Crystal & Space group & Functional & Result \\
\hline
monoclinic CsLiHfBr$_{4}$Cl$_{2}$ & C2 & AM05 & unit cell volume (Z = 2) 656.0 Å³; volume per atom 36.44 Å³ \\
In2AsSb & P3m1 & DFT-r2SCAN & unit cell volume 127.3 Å³; number of formula units Z 1 \\
Ti30WMo6N39 & P1 & DFT-r2SCAN & unit-cell volume (76 atoms) 739.5 Å³ \\
orthorhombic BiAsS$_{3}$ & Pnma & DFT-r2SCAN & volume of the conventional unit cell (20 atoms) 505.2 Å³; volume per atom 25.26 Å³ \\